Calculated properties

Ta₂NiTeSe₄ [Cmcm] was studied in r²SCAN+rVV10, where its real dielectric function ε_1(633 nm) equals 4.3 and its Im(ε) at 633 nm equals 8.6.

Within DFT (r2SCAN), Y₂Cu₃AuGe₄ [P4̄m2] is found to have a real dielectric function ε_1(633 nm) of -0.95 and an Im(ε) at 633 nm of 20.

Within DFT (r2SCAN), AgNiTe2 [R-3m] is found to have a real dielectric function ε_1(633 nm) of -7.1 and an Im(ε) at 633 nm of 12.

Within DFT (r2SCAN), Ca4HgCdPb2 [R-3m] is found to have a real dielectric function ε_1(633 nm) of -12 and an Im(ε) at 633 nm of 12.

La₂MgIn [P4/mmm] was studied in DFT (r2SCAN), where its real dielectric function ε_1(633 nm) equals -3.0 and its Im(ε) at 633 nm equals 22.

Within DFT (r2SCAN), LuNiSi₃ [Cmmm] is found to have a real dielectric function ε_1(633 nm) of 8.2 and an Im(ε) at 633 nm of 20.

Within DFT (r2SCAN), Ag4TeSe [Amm2] is found to have a real dielectric function ε_1(633 nm) of 8.6 and an Im(ε) at 633 nm of 7.5.

Within DFT (r2SCAN), calcium monosilicide [Cmcm] is found to have a real dielectric function ε_1(633 nm) of 11 and an Im(ε) at 633 nm of 9.4.